DFT results

silicon-selenium glass (12 at.% Si and 88 at.% Se)
functional: r2SCAN+rVV10
remark: a learned potential made the glass; this method failed its lab check; its conductivities tend to be low
Allen–Feldman thermal conductivity κAF at 300 K: 0.129 W/(m K)
heat diffusivity at 300 K: 0.104 mm²/s

germanium-tellurium glass (46 at.% Ge and 54 at.% Te)
functional: r2SCAN+rVV10
remark: a learned potential made the glass; this method failed its lab check; its conductivities tend to be low
Allen–Feldman thermal conductivity κAF at 300 K: 0.179 W/(m K)
heat diffusivity at 300 K: 0.135 mm²/s

amorphous Zr66Si15Al10Ti9 oxide
functional: r2SCAN+rVV10
remark: a learned potential made the glass; this method failed its lab check; its conductivities tend to be low
Allen–Feldman thermal conductivity κAF at 300 K: 0.965 W/(m K)
heat diffusivity at 300 K: 0.402 mm²/s

Sn21.8Zn7.1Hf6.8O64.3 glass
functional: r2SCAN+rVV10
remark: a learned potential made the glass; this method failed its lab check; its conductivities tend to be low
Allen–Feldman thermal conductivity κAF at 300 K: 0.821 W/(m K)
heat diffusivity at 300 K: 0.324 mm²/s

gallium-germanium-arsenic-selenium glass (17 at.% Ga, 26 at.% Ge, 26 at.% As and 31 at.% Se)
functional: r2SCAN+rVV10
remark: a learned potential made the glass; this method failed its lab check; its conductivities tend to be low
Allen–Feldman thermal conductivity κAF at 300 K: 0.231 W/(m K)
heat diffusivity at 300 K: 0.149 mm²/s

amorphous Ge9Se83S8
functional: r2SCAN+rVV10
remark: a learned potential made the glass; this method failed its lab check; its conductivities tend to be low
Allen–Feldman thermal conductivity κAF at 300 K: 0.124 W/(m K)
heat diffusivity at 300 K: 0.0981 mm²/s

germanium-antimony-selenium glass (38 at.% Ge, 23 at.% Sb and 39 at.% Se)
functional: r2SCAN+rVV10
remark: a learned potential made the glass; this method failed its lab check; its conductivities tend to be low
Allen–Feldman thermal conductivity κAF at 300 K: 0.177 W/(m K)
heat diffusivity at 300 K: 0.126 mm²/s

Hf16.5Nb7.6La6.9Ba3.4O65.6 glass
functional: r2SCAN+rVV10
remark: a learned potential made the glass; this method failed its lab check; its conductivities tend to be low
Allen–Feldman thermal conductivity κAF at 300 K: 0.697 W/(m K)
heat diffusivity at 300 K: 0.310 mm²/s

Al22.5Si12.6Sr3O61.9 glass
functional: r2SCAN+rVV10
remark: a learned potential made the glass; this method failed its lab check; its conductivities tend to be low
Allen–Feldman thermal conductivity κAF at 300 K: 1.07 W/(m K)
heat diffusivity at 300 K: 0.497 mm²/s

In27.3Si8.2Zn3.5O60.9 glass
functional: r2SCAN+rVV10
remark: a learned potential made the glass; this method failed its lab check; its conductivities tend to be low
Allen–Feldman thermal conductivity κAF at 300 K: 0.689 W/(m K)
heat diffusivity at 300 K: 0.287 mm²/s

Ti23.9La11.3O64.8 glass
functional: r2SCAN+rVV10
remark: a learned potential made the glass; this method failed its lab check; its conductivities tend to be low
Allen–Feldman thermal conductivity κAF at 300 K: 0.937 W/(m K)
heat diffusivity at 300 K: 0.377 mm²/s

Si26.4Mg7.2Y4.7Al4.3O25.3N32.1 glass
functional: r2SCAN+rVV10
remark: a learned potential made the glass; this method failed its lab check; its conductivities tend to be low
Allen–Feldman thermal conductivity κAF at 300 K: 1.09 W/(m K)
heat diffusivity at 300 K: 0.508 mm²/s